formula, space group, case, functional, isochoric heat capacity at 298 K from r2SCAN harmonic lattice dynamics [J/(mol K)], experimental value
Sr2Ge2Si, C2/m, -, "r²SCAN, harmonic, at constant volume", 118.0, -
NbNiB2, Pnma, -, "r²SCAN, harmonic, at constant volume", 72.0, -
Cu3S2, R-3m, -, "r²SCAN, harmonic, at constant volume", 116.5, -
CuMg2InTe4, I-42m, element: Cu, "r²SCAN+rVV10, harmonic, at constant volume", 190.4, -
AgHg2BSe4, I-4, -, "r²SCAN, harmonic, at constant volume", 184.0, -
kesterite Ag2ZnSiSe4, -, -, "r²SCAN+rVV10, harmonic, at constant volume", 186.4, -
MgBe2Se3, Cmc2_1, -, "r²SCAN, harmonic, at constant volume", 126.6, -
Mg3Ga, Pm-3m, -, "r²SCAN, harmonic, at constant volume", 93.6, -
In5P3Te3, Pmm2, -, "r²SCAN, harmonic, at constant volume", 257, -
tetragonal TiH2, -, -, "r²SCAN, harmonic, at constant volume", 26.7, heat capacity 30.3 J/(mol K) (298.15 K)
ScRuGe, P-62m, element: Ge, "r²SCAN, harmonic, at constant volume", 69.0, -
Cr5S8, C2/m, -, "r²SCAN, harmonic, at constant volume", 286, -
Cu2NS4, C2/m, -, "r²SCAN+rVV10, harmonic, at constant volume", 153.3, -
rock-salt ScSe, Fm-3m, -, "r²SCAN+rVV10, harmonic, at constant volume", 47.2, -
Ag2Zn2ThSiO4(AsO4)2, I41/acd, -, "r²SCAN, harmonic, at constant volume", 378, -
Hf2Ni9Ge, P4/mmm, -, "r²SCAN, harmonic, at constant volume", 280, -
BaSe3, P-421m, -, "r²SCAN+rVV10, harmonic, at constant volume", 96.4, -
Ni7Ge4, Imm2, -, "r²SCAN, harmonic, at constant volume", 256, -
NaCd2InTe4, I-42m, -, "r²SCAN+rVV10, harmonic, at constant volume", 193.6, -
full-Heusler Ba2AuSb, -, -, "r²SCAN+rVV10, harmonic, at constant volume", 98.8, -
Os4Te3Se5, Pm, -, "r²SCAN+rVV10, harmonic, at constant volume", 280, -
MnGa2, P4/mmm, -, "r²SCAN, harmonic, at constant volume", 69.9, -
Ca8Au3Si12, Amm2, -, "r²SCAN, harmonic, at constant volume", 518, -
Li2PtAl2, R-3m, -, "r²SCAN, harmonic, at constant volume", 107.0, -